Simulation summary

r2SCAN+U predicts that ZnCr2O6 [C2/m, no. 12] has a linear pressure coefficient of Eg of -3.6 meV/GPa, a calculated bandgap volume deformation potential αV of 0.15 eV, a calculated logarithmic volume derivative of the minimum direct bandgap of 1.47 eV, a logarithmic derivative of the magnetic moment with respect to volume of 0.10 and a K of 41.6 GPa.
r2SCAN shifted to the HSE06 gap gives SrVO2(PO4) [P2_1/c, no. 14] an E_onset (direct absorption, α = 1/μm) of 4.21 eV, a calculated onset–gap separation (E_onset − E_gap) of 0.13 eV, an E_onset (direct absorption, α = 10/μm) of 4.44 eV, a 589 nm absorption coefficient due to k-conserving transitions of 0.00 per μm and a theoretical maximum power conversion efficiency of a 0.5 μm thick solar cell from direct absorption of 0.0 %.
r2SCAN with HSE06 band edges predicts that the H interstitial (H_i) in Ag2MgSnS4 [P-42m, no. 111] (under the most favorable growth conditions for the defect) (remark: further charges may be stable) has a defect formation energy ΔHD,q (q = +1, EF = EV) of 0.30 eV and a defect formation energy ΔHD,q (q = -1, EF = EV) of 3.30 eV.
DFT (r2SCAN) gives Ta32N3 [P2/m] a calculated electronic band gap of 0.00 eV.
DFT (r2SCAN) gives TiPd [P4/mmm, no. 123] an average volume of titanium atoms by Bader partitioning of 10.8 Å^3 and an average volume of palladium atoms by Bader partitioning of 20.1 Å^3.
r2SCAN+rVV10 shifted to the HSE06 gap predicts that Ag2MgSnTe4 [I-42m, no. 121] has a calculated onset–gap separation (E_onset − E_gap) of 0.04 eV, an E_onset (direct absorption, α = 10/μm) of 1.60 eV, a 589 nm absorption coefficient due to k-conserving transitions of 19 per μm and a theoretical maximum power conversion efficiency of a 0.5 μm thick solar cell from direct absorption of 25.9 %.
r2SCAN+rVV10 gives Ba3In2Te6 [C2/c, no. 15] an average volume of barium atoms by Bader partitioning of 30.5 Å^3, an average volume of indium atoms by Bader partitioning of 22.4 Å^3 and an average volume of tellurium atoms by Bader partitioning of 47.9 Å^3.
r2SCAN+SOC gives Mn3CrO8 [R-3m] a spin magnetization of 1.02 T.
r2SCAN+rVV10 gives Hg3Te2Se [Imm2, no. 44] a density of electronic states at εF of 0.006 per eV per atom.
r2SCAN+U predicts that Nd2Cu2O5 [Pbam, no. 55] has a modulus of rigidity of 53.2 GPa and a Young's modulus of elasticity of 141 GPa.
rev-vdW-DF2 predicts that CuSO4 [P2_1/m, no. 11] (remark: not the ground state) has a maximum local spin moment of 0.582 μ_B. Experimentally, CuSO4 (CuSO4 type, Pnma) has an ordered moment of 0.8 μB (for Cu, neutron diffraction).
DFT (r2SCAN) gives FePd2Au [P4/mmm, no. 123] an E_f of -0.14 eV per atom.
r2SCAN+rVV10 gives La4Sb3Te [P2/c, no. 13] a worst-axis resistivity scaling figure of merit ρ0 × λ of 35.9 ×10⁻¹⁶ Ω m².
DFT (r2SCAN) gives Sc4Co2Ir [R-3m] an E_f of -0.41 eV per atom.
DFT (r2SCAN) gives La3Si2O8F [C2/c, no. 15] a second-order elastic constant C11 of 133 GPa, a second-order elastic constant C12 of 78.4 GPa, a second-order elastic constant C13 of 87.8 GPa, a second-order elastic constant C22 of 210 GPa, a second-order elastic constant C23 of 96.8 GPa and a second-order elastic constant C33 of 194 GPa.
DFT (r2SCAN) gives Ag8Al [I4/mmm, no. 139] (remark: metallic, and in good metals electrons carry most of the heat) a ratio of bulk to shear moduli (K/G) of 3.53, a longitudinal speed of sound of 3.90 km/s, a vt of 1.77 km/s, an average sound velocity of 1.99 km/s, a characteristic Debye temperature Θ of 231 K and an amorphous limit of the lattice thermal conductivity of 0.62 W m-1 K-1.